DFT results

potassium erbium double sulfate in P2_1/c, #14, temperature: 300 K by r2SCAN → constant-volume heat capacity 2.11 MJ/(m³ K)
β-magnesium molybdate, temperature: 300 K by r2SCAN → constant-volume heat capacity 2.27 MJ/(m³ K)
KSn4(PO4)3 in R3c, #161, temperature: 300 K by r2SCAN → constant-volume heat capacity 1.71 MJ/(m³ K)
Cs3B6H12S4Br in P63mc, at 300 K by r2SCAN → constant-volume heat capacity 1.33 MJ/(m³ K)